First-principles data

Task: estimate the DFT (r2SCAN) result for Ti5Mo3 (R-3m).
Answer: shear modulus 47 GPa and Young's modulus 129 GPa

Task: estimate the DFT (r2SCAN) result for ScZn2Ga3 (Cmmm).
Answer: mean Bader basin volume (Sc) 11.3 Å³, mean Bader basin volume (Zn) 15.5 Å³ and mean Bader basin volume (Ga) 18.4 Å³

Task: estimate the r2SCAN+rVV10 result for Tl3UGe2Se6 (C2/m).
Answer: volume 27.3 Å³/atom

Task: estimate the DFT (r2SCAN) result for V5MoRu2 (I4/mmm).
Answer: permittivity at 633 nm (ε1) -1.7 and permittivity at 633 nm (ε2) 36

Task: estimate the r2SCAN with HSE06 band edges result for magnesium replacing indium (MgIn) in brownmillerite barium indate (4b (0.25 0.56 0.03), allowed μ_i giving the lowest defect E_form) (remark: further charges may be stable).
Answer: formation energy with Fermi level at valence band top (charge +1) 1.75 eV

Task: estimate the r2SCAN+U+rVV10 result for MgVBr4 (P2/m).
Answer: mean Bader charge (Mg) 1.71 e, mean Bader charge (V) 1.35 e and mean Bader charge (Br) -0.76 e

Q: What does r2SCAN+rVV10 give for BaSrMnSe3 (Pnma)?
A: The rms displacement along one axis at 0 K (Ba) is 0.039 Å, the rms displacement along one axis at 0 K (Sr) is 0.047 Å, the rms displacement along one axis at 0 K (Mn) is 0.048 Å and the rms displacement along one axis at 0 K (Se) is 0.045 Å.

Task: estimate the DFT (r2SCAN) result for Ti3Fe2Ga3 (P-62m).
Answer: formation energy -0.33 eV/atom